| formula | space group | theory | result |
|---|---|---|---|
| Al2ZnSc2 | C2/m | r²SCAN | unit cell volume (Z = 4) 382.0 Å³ |
| Au2AgIn2 | Pmmn | PBEsol | unit cell volume 206.2 Å³; number of formula units Z 2 |
| Hg6S3Se2Te | P-4m2 | PBEsol | unit cell volume 335.2 Å³; number of atoms in the cell 12 |
| AlNiPdHf | F-43m | r²SCAN | unit cell volume 240.9 Å³; number of formula units Z 4; volume per atom 15.06 Å³ |